Compound, Space group, Functional, Remark, Lowest plasmon energy for the most conductive or the average polarisation [eV]
Li2AgIn, F-43m, "r2SCAN, for the best-conducting or the mean polarisation", -, 2.93
Zr6BeAl3C8, Pm, "r2SCAN+rVV10, for the best-conducting or the mean polarisation", above a zero of ε1 at 1.31 eV that is too damped to count, 20.25
La3Zn2N3, I4/mmm, "r2SCAN, for the best-conducting or the mean polarisation", above a zero of ε1 at 1.03 eV that is too damped to count, 12.43
BaNb4O6, P4/mmm, "r2SCAN, for the best-conducting or the mean polarisation", above a zero of ε1 at 0.85 eV that is too damped to count, 13.40